- MnCr2F8 (I-42m, #121), at 300 kelvin: r2SCAN+U median speed (heat carriers along the worst direction) 1.8 km/s, median lifetime (heat carriers along the worst direction) 4.6 ps
- KGaTe2 (Cccm, #66): HSE06 formation energy -0.76 eV per atom
- gadolinium niobate (P2/c, #13): r2SCAN and HSE06 highest polar longitudinal frequency 849 cm-1
- BaAu3Al4 (P4/mmm, #123): r2SCAN interband ε2 (3 eV) 13, interband ε2 (5 eV) 5.3
- W2S3Te (P2/m, #10), two-dimensional structure, layer count 1: r2SCAN+D3(BJ)-ATM+SOC (remark: doubtful) surface electron affinity 3.37 eV
- NiPd2Cu6 (C2/m, #12): r2SCAN volume 12.2 Å³ per atom
- Cd2Pb3S3Se2 (Imm2, #44): HSEsol volume 31.8 Å³ per atom
- Cs2CaSn2S4 (C2/m, #12): r2SCAN+rVV10 energy above hull 26 meV/atom, cohesive energy 3.86 eV/atom, density 4.05 g/cm³, formation energy with spin-orbit coupling -1.302 eV/atom
- RuSb (Pnma, #62): r2SCAN elastic constant (C11) 274 GPa, elastic constant (C12) 159 GPa, elastic constant (C13) 118 GPa, elastic constant (C22) 176 GPa, elastic constant (C23) 124 GPa, elastic constant (C33) 207 GPa
- MnFe5(PO4)6 (P1): r2SCAN+U energy above hull 49 meV/atom, density 3.51 g/cm³
- Fe6Co3SiGe2 (C2/m, #12): HSE06 volume 12.6 Å³ per atom
- Co2Ni2Ir (C2/m): r2SCAN formation energy 0.02 eV per atom
- GaIrS3 (P21/m, #11): r2SCAN+rVV10 electron mass (along b) 0.60 m_e, electron mass (at 3° from the normal to the bc plane) 1.6 m_e, electron mass (at 3° from c) 2.9 m_e
- TaHfInC (P-3m1, #164): PBEsol lowest optical phonon at the zone centre (negative if imaginary) 51.63 cm⁻¹, resistivity from phonons at 300 K (in the basal plane) 28.27 μΩ cm, resistivity from phonons at 300 K (along c) 71.73 μΩ cm, electron-phonon coupling constant λ 0.321, electrons' mean free path at 300 K 10.50 nm
- KVO2(SO4) (P212121): HSE06 theoretical least direct gap 3.27 eV, theoretical band gap with spin-orbit coupling 3.27 eV
- Rb2NaCo(CN)6 (P21/c, #14): r2SCAN elastic constant (C44) 8.2 GPa, elastic constant (C55) 5.7 GPa, elastic constant (C66) 11.1 GPa, elastic constant (C15) -0.1 GPa, elastic constant (C25) 0.9 GPa, elastic constant (C35) 0.1 GPa
- MgAl2O4 (Cmcm), +1.2% biaxial strain in the (001) plane: HSE06 theoretical smallest direct gap 6.962 eV
- ZrIrPtIn (I-4m2, #119): r2SCAN states at the Fermi level per eV per atom of its element (Zr 4d) 0.13, states at the Fermi level per eV per atom of its element (Ir 5d) 0.10, states at the Fermi level per eV per atom of its element (Pt 5d) 0.084, states at the Fermi level per eV per atom of its element (In 5s) 0.001, states at the Fermi level per eV per atom of its element (In 5p) 0.071
- LaYMo2N6 (P42/mnm, #136): r2SCAN magnetic moment 0.00 μB per atom
- Rh5Ga2Si (Pbam, #55): r2SCAN mean Bader charge (Rh) -0.49 e, mean Bader charge (Ga) 0.71 e, mean Bader charge (Si) 1.06 e
- Pt3Cu3Ga2 (Pmmm, #47), using the Ag3Cu3Ga2 cell parameters: r2SCAN bulk modulus 131 GPa
- kesterite CZTS: HSE06 with spin–orbit coupling undoped Seebeck coefficient (a, 900 K) -396 μV/K, undoped Seebeck coefficient (c, 900 K) -352 μV/K
- Cr2Os (Fd-3m, #227): AM05 density of states within about 0.2 eV of the Fermi level 0.752 states/eV per atom
- W2Si3C5 (Imm2, #44): PBEsol formation energy 0.36 eV per atom